| Formula | Space group | Functional | Remark | Result |
|---|---|---|---|---|
| trigonal LaYGa₂Si₂ (lanthanum yttrium gallium silicide) | P3̄m1 | PBEsol | - | cell volume V (6 atoms) 122.6 Å³ |
| trigonal KCoFeF₆ (potassium cobalt iron fluoride) | P321 | PBE+U | - | cell volume V (27 atoms) 401.2 Å³ |
| o-MgB₁₂C₂ | - | r2SCAN | - | volume of the conventional unit cell 435.0 Å³; number of formula units Z 4 |
| tetragonal Pr₂Ru₃Ge₅ (praseodymium ruthenium germanide) | P4/mnc | r2SCAN | - | volume of the conventional unit cell (40 atoms) 726.8 Å³ |
| TiMoPd | P4/nmm | rMS-RPBEl | - | unit cell volume (Z = 2) 93.04 Å³; volume per atom 15.51 Å³ |
| CsRbGeCl4 | I4mm | PBEsol | - | unit-cell volume (14 atoms) 445.4 Å³ |
| orthorhombic ordered Sn₀.₇₅Si₀.₂₅O₂ | Pmmm | rigid-ion Morse (force field) | - | cell volume V 132.7 Å³; number of atoms in the cell 12 |
| orthorhombic silicon disulfide (SiS₂) | Pna2₁ | r2SCAN | - | unit cell volume (12 atoms) 265.8 Å³ |
| tetragonal HoAu₂Si₂ (holmium gold silicide) | I4/mmm | PBEsol | - | volume of the unit cell (10 atoms) 181.1 Å³; volume per atom 18.11 Å³ |
| orthorhombic Mn₂Ni₃Au₃ intermetallic | Pmmm | r2SCAN | - | volume of the unit cell 111.9 Å³; number of atoms in the cell 8 |
| hexagonal zinc telluride (ZnTe) | P6₃mc | PBEsol | - | unit-cell volume 443.7 Å³; number of atoms in the cell 16; volume per atom 27.73 Å³ |
| Ru3Ag2Co2 | C2/m | MACE-MPA-0 (machine-learned potential) | - | unit cell volume (Z = 2) 199.7 Å³ |
| tetragonal Cs₃MgCl₅ (cesium magnesium chloride) | I4/mcm | r2SCAN | - | cell volume V (36 atoms) 1273 Å³ |
| cubic YRhTe (yttrium rhodium telluride) | F4̄3m | r2SCAN | - | conventional cell volume (12 atoms) 274.8 Å³; volume per atom 22.90 Å³ |
| tetragonal Sc₃HfZn₄ intermetallic | P4/mmm | HSE06 | - | volume of the unit cell (Z = 1) 149.0 Å³ |
| orthorhombic La₃TaSe₇ (lanthanum tantalum selenide) | Cmcm | PBEsol | - | unit cell volume (Z = 4) 1134 Å³; volume per atom 25.77 Å³ |
| monoclinic In₃N₂ (indium nitride) | C2/m | LDA | - | cell volume 149.1 Å³; number of formula units Z 2 |
| L12 Pd3Pt | Pm-3m | SevenNet-l3i5 (machine-learned potential) | - | unit cell volume (Z = 1) 61.85 Å³ |
| rhombohedral Ag₂ZnMn₃O₈ (silver zinc manganese oxide) | R3̄m | PBE+U | - | conventional cell volume (hexagonal axes) 497.7 Å³; number of atoms in the cell 42 |
| CsAuICl2 | Fmmm | PBEsol | - | unit cell volume 1343 Å³; number of atoms in the cell 40 |
| InGaAsSb | P-4m2 | HSE06 | - | volume of the unit cell 229.7 Å³; number of formula units Z 2 |
| trigonal GeSi₂C₃ | P3m1 | PET-OMAD-S+D3(BJ) (machine-learned potential) | - | unit-cell volume (Z = 1) 63.95 Å³ |
| tetragonal Sc₅GeS₄ | I4/m | r2SCAN | - | volume of the unit cell (Z = 2) 369.1 Å³; volume per atom 18.45 Å³ |
| cubic SnSTe | F4̄3m | PBE | - | conventional cell volume (48 atoms) 1427 Å³ |
| MgS | F-43m | r²SCANh | - | cell volume (Z = 4) 181.1 Å³; volume per atom 22.64 Å³ |
| rhombohedral ordered Rb₂Se₀.₅Te₀.₅ | R3̄m | MACE-MPA-0 (machine-learned potential) | - | cell volume (hexagonal axes, 18 atoms) 874.2 Å³; volume per atom 48.57 Å³ |
| tetragonal NbRuSi (niobium ruthenium silicide) | I4mm | PET-OMat-S (machine-learned potential) | - | unit-cell volume (6 atoms) 87.95 Å³ |
| monoclinic BTO (BaTiO₃) | Pm | PBE | - | cell volume V (5 atoms) 67.04 Å³; volume per atom 13.41 Å³ |
| monoclinic Ge₂BiSb₃Te₂Se₆ | Cm | PET-OMat-S (machine-learned potential) | - | volume of the conventional unit cell (28 atoms) 850.0 Å³ |
| monoclinic Ni₁₀HgAu intermetallic | C2/m | r2SCAN | doubtful | unit cell volume 286.1 Å³; number of formula units Z 2 |
| α-iron | - | PBEsol | - | unit-cell volume (2 atoms) 21.63 Å³; volume per atom 10.81 Å³ |
| rhombohedral K₂TiTeO₆ | R3 | r²SCAN+rVV10 | - | volume of the conventional unit cell (hexagonal axes) 435.6 Å³; number of formula units Z 3 |